DFT results

PBE+D3 run on Fe7C3 [Pnma, orthorhombic] finished: conventional cell volume (Z = 4) = 353.6 Å³
PW91 run on L10 PdAg [P4/mmm, tetragonal] finished: volume of the unit cell (Z = 1) = 32.86 Å³
DFT (r2SCAN) run on Cu2TiF6 [P-31m] finished: unit cell volume (Z = 1) = 105.8 Å³, volume per atom = 11.76 Å³
optB86b-vdW run on rock-salt caesium hydride finished: volume of the unit cell (8 atoms) = 248.5 Å³
DFT (r2SCAN) run on Hf4Ag3PdCu4 [Cmmm] finished: conventional cell volume = 790.0 Å³, number of formula units Z = 4
DFT-PBE run on SnPbAg2Te4 [I-4, tetragonal] finished: unit cell volume = 615.5 Å³, number of formula units Z = 2, volume per atom = 38.47 Å³
PET-MAD-S 1.6 (machine-learned potential) run on Pd2Pb [P63/mmc] finished: cell volume V = 108.6 Å³, number of formula units Z = 2, volume per atom = 18.10 Å³
DFT-PBEsol run on Ta8Ge3C [P422, tetragonal] finished: unit cell volume (12 atoms) = 186.9 Å³, volume per atom = 15.58 Å³
HISS run on Fe3AlNi2 [P3m1] finished: cell volume (Z = 1) = 77.14 Å³
PET-MAD-S 1.6 (machine-learned potential) run on Ga4Rh2IrSr [R-3m, rhombohedral] finished: cell volume (hexagonal axes) = 425.8 Å³, number of formula units Z = 3
DFT-PBEsol run on TaRuPb2O6 [P4/mmm, tetragonal] finished: unit cell volume = 127.5 Å³, number of formula units Z = 1
PET-OMat-S (machine-learned potential) run on Ca2Ni3P [R-3m] finished: unit cell volume (hexagonal axes) = 274.0 Å³, number of atoms in the cell = 18, volume per atom = 15.22 Å³
r²SCAN+SOC run on Mo3WTi4C4 [R3m, rhombohedral] finished: cell volume V (hexagonal axes) = 454.5 Å³, number of atoms in the cell = 36
SevenNet-0 (machine-learned potential) run on Ga2Al3As4Bi [R3m, rhombohedral] finished: conventional cell volume (hexagonal axes) = 755.8 Å³, number of formula units Z = 3
GFN1-xTB (tight binding) run on Ag2HgI4 [I-42m, tetragonal] finished: unit cell volume (Z = 2) = 534.8 Å³
DFT-PBEsol run on NaBTiO4 [I-4, tetragonal] finished: unit-cell volume (14 atoms) = 177.8 Å³
DFT-PBEsol run on Al3Pd2Fe [P-3m1, trigonal] (remark: not the ground state) finished: unit cell volume (6 atoms) = 79.73 Å³
PET-MAD-S 1.6 (machine-learned potential) run on HgK2Cs2Sb2 [R-3m, rhombohedral] finished: unit cell volume (hexagonal axes, 21 atoms) = 1060 Å³
DFT-PBE run on SrAu2GeS4 [I222] finished: cell volume = 409.9 Å³, number of atoms in the cell = 16, volume per atom = 25.62 Å³
DFT-PBE run on dibismuth tritelluride [Fddd, orthorhombic] finished: conventional cell volume = 3084 Å³, number of formula units Z = 16
DFT (r2SCAN) run on rhodium triphosphide [Im-3, cubic] finished: cell volume (32 atoms) = 517.1 Å³
DFT (r2SCAN) run on LaZn5 [P6/mmm] finished: unit cell volume (Z = 1) = 107.1 Å³, volume per atom = 17.85 Å³
rev-vdW-DF2 run on L12 InAg3 finished: unit-cell volume = 73.61 Å³, number of atoms in the cell = 4
HSEsol run on Ag2CsAs [I4_1/amd, tetragonal] finished: cell volume (16 atoms) = 548.0 Å³